Calculated properties

r²SCAN+rVV10 run on ZnN₄H₈Cl₂ (C2/m) finished: shear modulus μ = 17 GPa, E = 44 GPa
r²SCAN+rVV10 run on bismite-structured bismuth oxide (010)–copper(001) interface (remark: this method failed a lab check: a work of adhesion's change between two substrates) finished: work of separation = 0.79 J m-2, Wad (capped at 2γ_metal) = 0.79 J m-2, equilibrium contact angle = 127 deg
r²SCAN + spin-orbit coupling run on Cs₄Zn₃F₁₀ (Cmce) finished: energy separation of the spin-split valence bands = 0.00 meV, spin-splitting parameter α of the valence band = 0.00 eV Å, conduction-band spin splitting = 0.00 meV, conduction-band spin-splitting coefficient α = 0.00 eV Å
DFT-r2SCAN run on GaSb4F13 (I-4) finished: magnitude of CQ(Sb) = 481 MHz, maximum antimony nuclear quadrupole resonance (NQR) frequency = 144 MHz
r²SCAN+rVV10 run on C₁₈H₂₀Ag₂N₄O₆S₂ (P1̄) finished: shear modulus μ = 6.9 GPa, E = 18.0 GPa, Poisson's ratio (μ) = 0.31, D_calc = 2.18 g/cc, incompressibility K = 13.9 GPa, universal anisotropic index = 5.1
r²SCAN+rVV10 run on Pt₀.₉₅₂Hf₀.₀₄₈Se₂ (P3̄m1), random solid solution finished: energy of mixing = 13.2 meV/atom, solid-solution interaction parameter W = 0.872 eV per shared site, D_calc = 8.95 g/cc, (V − V_Vegard)/V_Vegard = 2.0 %
DFT-r2SCAN run on CaPd₄Al₆ (P6̄m2) finished: fraction of daylight transmitted by a 10-nm-thick film = 34 %, width of the hyperbolic frequency range = 0.00 eV, mean ε2 over 800–2500 nm (interband only, no Drude term) = 55
DFT-r2SCAN run on Yb₂AgAuIn₄ (Amm2), under uniaxial strain of +3% in the [010] direction finished: strain energy = 4.784 meV/atom, uniaxial stress σ (positive in tension) = 2.301 GPa
TM run on SrAl₄O₇ (C2/c), hafnium-for-strontium substitution (HfSr), 1-in-4 replacement (remark: doubtful: the moment doesn't fit the electron count, so bands are partly filled on this k-mesh) finished: cell spin magnetic moment = 0.889 μ_B, largest on-site spin moment = 0.605 μ_B
r²SCAN+U run on FeV₃(PO₄)₆ (R3) finished: calculated minimum direct band gap = 1.56 eV
DFT-HSE06 run on LaAlTe₂ (Pm), under uniaxial strain of -1.2% in the [001] direction (remark: without LO-TO splitting) finished: maximum zone-center phonon frequency (no LO-TO splitting) = 291 cm-1
ensemble Monte Carlo (on r²SCAN's valleys corrected by HSE06) run on Li₄ZnAlAs₃ (Cm), bands: hse06, direction: fastest, kelvin: 300, field: 100, length: 50 finished: electron peak velocity v_peak = 1.65 10⁷ cm/s, applied field needed to bring electrons to 90% of their highest drift velocity = 53 kV/cm, (v_peak − vd(2E_peak))/v_peak for electrons = 13 %, electron drift velocity at 100 kV/cm = 1.65 10⁷ cm/s, mean electron energy ⟨E⟩ (F = 100 kV/cm) = 0.288 eV, average electron velocity over the first 50 nm at 100 kV/cm = 1.99 10⁷ cm/s
r²SCAN+rVV10 run on Pm-3m TiTc(100) on I41/amd HfSiO4(110) (remark: this method failed a lab check: work of separation) finished: work of separation = 1.62 J m-2
r²SCAN+rVV10 run on LiB₆C (Amm2) finished: compression modulus = 204 GPa
DFT-PBEsol run on RbPbSbCl₆ (P312) finished: compression modulus = 12 GPa
DD-RSH-CAM run on Al2CS (I-42d), S on Al's site finished: acceptor level (0/-) above Ev = 2.03 eV, acceptor level (0/-) below Ec = 0.88 eV